r²SCAN+SOC run on AgLi2Sn2 in I4_1/amd, #141 (remark: The undoped crystal's own electrons and holes change the coefficient by 10 μV/K or more up to 10²¹ per cm³ at 300 K, up to 10²¹ at 600 K and up to 10²¹ at 900 K, and the second set's often at heavier doping and lower temperature too. Those values hang on the overlap, and on giving electrons and holes the same relaxation time. r2SCAN can close a real gap) finished: undoped thermopower S at 600 K with relaxation time inversely proportional to the DOS = -11 μV/K, undoped thermopower S at 900 K with relaxation time inversely proportional to the DOS = -12 μV/K
HSE06+SOC run on BaZnGe in P63/mmc finished: undoped thermopower S at 300 K with relaxation time inversely proportional to the DOS = 10 μV/K, undoped thermopower S at 600 K with relaxation time inversely proportional to the DOS = 21 μV/K, undoped thermopower S at 900 K with relaxation time inversely proportional to the DOS = 26 μV/K